- La<sub>4</sub>MgGe<sub>2</sub> [Cc]: r²SCAN formation energy -0.6 eV atom⁻¹
- Sc3CSe [P21/m]: r²SCAN ρλ along the worst axis 65.5 ×10⁻¹⁶ Ω m²
- spinel CdIn<sub>2</sub>O<sub>4</sub> [Fd-3m], free holes: HSE06 + SOC S (900 K, doping 1e+18 cm⁻³) 934 μV K⁻¹, S (900 K, doping 1e+19 cm⁻³) 736 μV K⁻¹, S (900 K, doping 1e+20 cm⁻³) 537 μV K⁻¹, S (900 K, doping 1e+21 cm⁻³) 339 μV K⁻¹
- SrGaSbO5 [C2/c]: r²SCAN V<sub>zz</sub> at the Sr nucleus 12.7 ×10²¹ V/m², strontium electric field gradient (EFG) asymmetry parameter 0.12, magnitude of the Sr quadrupole coupling constant 94.0 MHz, max. NQR freq. (Sr) 15.7 MHz, V<sub>zz</sub> at the Ga nucleus 2.38 ×10²¹ V/m², gallium electric field gradient (EFG) asymmetry parameter 0.76
- film of In(101) (I4/mmm) on SrHfO<sub>3</sub>(001) (Pnma): r²SCAN+rVV10 with HSE06 band edges (remark: this method failed a lab check: a barrier's change between two metals on one substrate) Schottky barrier height for electrons 1.75 eV, Schottky barrier height for holes 3.99 eV
- BaPtAg<sub>2</sub>In<sub>4</sub> [R-3m]: r²SCAN density of states at the Fermi level 0.38 per eV per atom
- PbGaO(BO<sub>3</sub>) [Pnma], (001) surface plane, O termination above Pb, B, 2 O, O and 2 Ga: r²SCAN outward displacement of the outermost O atoms relative to the slab centre 0.07 Å
- wurtzite GaSb [P63mc], Ga vacancy: r²SCAN+rVV10 with HSE06 band edges trap level E<sub>t</sub> − E<sub>v</sub> (0/-) 0.02 eV, trap depth E<sub>c</sub> − E<sub>t</sub> (0/-) 0.72 eV, trap level E<sub>t</sub> − E<sub>v</sub> (-/2-) 0.12 eV, trap depth E<sub>c</sub> − E<sub>t</sub> (-/2-) 0.62 eV, trap level E<sub>t</sub> − E<sub>v</sub> (2-/3-) 0.37 eV, trap depth E<sub>c</sub> − E<sub>t</sub> (2-/3-) 0.37 eV